{"compound": "Rb2UO2Cl4", "space_group": "C2/m", "method": "GGA-PBE", "ΔHf [eV per atom]": -2.28}
{"compound": "monoclinic magnesium gold oxide (MgAu2O4)", "space_group": "P2_1/c", "system": "spin-paired calculation", "method": "r²SCAN", "ΔHf [eV per atom]": -0.97}